Simulation summary

Crystal & Symmetry & Case & Method & Remark & Formation energy [eV/atom] \\
\hline
YScAuAg & F-43m & - & optB88-vdW & - & -0.6 \\
hexagonal Ba$_2$Sr$_2$Pt$_2$AuZn & P$\bar{6}$m2, No. 187 & 2 + 2 superlattice & DFT (LDA) & doubtful: it includes the strain energy of another functional's geometry & -0.5 \\
trigonal LaSnTaO$_6$ & P312, No. 149 & - & r2SCAN+rVV10 & - & -3.0 \\
orthorhombic V$_3$MoCr$_4$ & Pmmm, No. 47 & - & DFT (r2SCAN) & - & 0.0 \\